Computed values

- tetragonal MgRh<sub>2</sub>Al<sub>2</sub> in No. 127: r2SCAN plasma frequency 5.23 eV, rms Fermi velocity 7.45 ×10⁵ m/s, resistivity times mean free path 14.0 ×10⁻¹⁶ Ω m², lowest plasma frequency 4.50 eV, highest plasma frequency 5.56 eV, resistivity times mean free path along best axis 13.1 ×10⁻¹⁶ Ω m²
- cubic ScMgNiZn in No. 216: r2SCAN plasma frequency 5.54 eV, rms Fermi velocity 5.71 ×10⁵ m/s, resistivity times mean free path 9.38 ×10⁻¹⁶ Ω m²
- Mg3NiPd2In3 in P-62m: r2SCAN plasma frequency 5.51 eV, rms Fermi velocity 7.78 ×10⁵ m/s, resistivity times mean free path 13.3 ×10⁻¹⁶ Ω m², lowest plasma frequency 5.27 eV, highest plasma frequency 5.63 eV, resistivity times mean free path along best axis 13.2 ×10⁻¹⁶ Ω m²
- rhombohedral CaNi<sub>2</sub>Si in No. 166: r2SCAN plasma frequency 5.69 eV, rms Fermi velocity 6.45 ×10⁵ m/s, resistivity times mean free path 10.2 ×10⁻¹⁶ Ω m², lowest plasma frequency 2.28 eV, highest plasma frequency 6.77 eV, resistivity times mean free path along best axis 7.30 ×10⁻¹⁶ Ω m²